formula & symmetry & case & functional & calculated bandgap energy [eV] \\
\hline
Ge2 In1 O7 Sc1 & No. 5 & in the unit cell of YScGe$_2$O$_7$ & HSE & 4.5 \\
Hf1 N2 Ti2 & No. 71 & - & HISS & 0.0 \\
ZnAlSbTe & R3m & - & DD-r²SCANH with spin-orbit coupling & 1.9 \\
Ba2 O6 Sb1 Tl1 & No. 225 & - & HSE & 1.1 \\
In3 Mg2 Pd4 & No. 164 & (11$\bar{2}$0) surface plane, 9.1 Å thick layer & r²SCAN & 0.0 \\
HgF$_2$ (mercuric fluoride) & No. 62 & - & PBEsol+D3(BJ) & 1.0 \\
Al2 As3 In2 P1 & No. 160 & - & GGA-PBEsol & 0.7 \\
As2 Cu1 Ga3 Te2 & No. 115 & - & GW (G₀W₀@r²SCAN) & 0.7 \\
AuI (gold(I) iodide) & No. 138 & - & rev-vdW-DF2 & 1.3 \\
IrPtGe4 & I41/amd & (110) surface, 6.3 Å film & r²SCAN & 0.0 \\
MgSnBr6 & R-3 & -1.5% biaxial strain in the (0001) plane & evGW@r²SCAN & 3.5 \\
Rb1 S2 Tl1 & No. 140 & - & HSE & 2.4 \\
CsLaSn2O6 & P4/mmm & -0.5% uniaxial strain along [001] & PBE0@PBE & 3.4 \\
Na2TiO3 & C2/c & - & HSE & 5.4 \\
ordered Ge$_{0.5}$Si$_{0.5}$C & No. 115 & ε$_{biax}$ = +2% in the (001) plane & HSE & 2.5 \\
Ag1 Sn2 & No. 225 & ε$_{biax}$ = +1.6% in the (111) plane & HSEsol & 0.0 \\
Au1 F6 Sb1 & No. 2 & - & HSE & 3.0 \\
Sr2Cu2CmRuO9 & P3m1 & - & HSE & 1.2 \\
Hf1 Li4 Sc5 & No. 123 & - & AM05 & 0.0 \\
DyRuSi3 & I4mm & - & HSE & 0.0 \\
Mg3 O2 Se4 Zn3 & No. 155 & - & r²SCAN & 0.0 \\
B3 Nb2 & No. 63 & (001) surface plane, 9.3 Å thick layer & r²SCAN & 0.0 \\
CaGeAs & P4/nmm & - & HSE & 0.0 \\
ThCr2Si2-type SrCo$_2$P$_2$ & No. 139 & - & r²SCAN & 0.0 \\